First-principles data

Mg3V2O5 (P21/m, #11) by derived from the RPA on the spins' coupling (on r²SCAN+U's orbitals) => RPA energy of the ferromagnetic state relative to the most stable antiparallel order 339 meV per magnetic atom